At the RPBE level, the (10-17) surface of In2BiTe (R-3m) shows a surface energy σ of 0.10 J/m2. According to r²SCAN+rVV10, the (100) surface of La3PbO (Pm-3m) has a surface energy σ of 0.96 J/m2. At the GAM level, the (110) surface of Mg$_{2}$SSe (I$\bar{4}$2d) (6.1-Å-thick slab) shows a surface energy σ of 0.52 J/m2. According to r2SCAN meta-GGA, the (310) surface of SrNd2Os3Si9 (Cm) has a surface energy σ of 1.45 J/m2. At the r²SCAN+rVV10 level, the (100) surface of rock-salt CsF (Fm-3m) shows a surface energy σ of 0.23 J/m2. According to r2SCAN meta-GGA, the (213) surface of BaCaSi$_{4}$ (I$\bar{4}$m2) has a surface energy σ of 0.63 J/m2. At the r2SCAN meta-GGA level, the (11-1) surface of CeMgZr3N6 (P21/m) shows a surface energy σ of 1.41 J/m2. At the r²SCAN+rVV10 level, a (010)-oriented surface of C₅H₉CdClN₂S₃ (P1̄, triclinic) (outermost layer S, subsurface C, H, H and H) shows a surface energy σ of 0.21 J/m2. At the DFT-LDA level, the (100) surface of CdTe (Pbca) (7.8 Å film) (remark: doubtful: it includes the strain energy of another functional's geometry) shows a surface energy σ of 0.14 J/m2. According to r2SCAN meta-GGA, the (110) surface of trirutile Al$_{2}$TeO$_{6}$ has a surface energy σ of 1.58 J/m2. According to r2SCAN meta-GGA, the (001) surface of K$_{2}$Nb$_{5}$O$_{9}$ (P4/mmm) has a surface energy σ of 0.95 J/m2. At the r2SCAN meta-GGA level, the (4$\bar{3}$$\bar{1}$1) surface of Sr$_{7}$Sn(BO$_{3}$)$_{6}$ (R$\bar{3}$) (remark: may be polar) shows a surface energy σ of 1.06 J/m2.